Calculated properties

When SnSi in I-4m2 is calculated with PET-OMAD-S (machine-learned potential), the cell volume V is 319.1 Å³ and the number of formula units Z is 6.